First-principles data

Q: What does r²SCAN+rVV10 give for W(110) (Im-3m) deposited on Ta(110) (Im-3m)?
A: The ideal work of separation is 5.73 J/m^2, the shortest interatomic distance across the interface is 2.60 Å and the CPD is 0.0749 eV.

Q: What does DFT (r2SCAN) give for CoRu2Al3 (space group P4/mmm)?
A: The Fermi-level density of states is 0.63 per eV per atom.

Q: What does DFT (r2SCAN) give for tetragonal La2AgIn8 (space group P4/mmm, tetragonal)?
A: The Fermi-level density of states is 0.42 per eV per atom.

Task: estimate the DFT (r2SCAN) result for tetragonal MgPt7In2P2 (space group I4/mmm, tetragonal).
Answer: resistivity × MFP, worst axis 30.0 ×10⁻¹⁶ Ω m²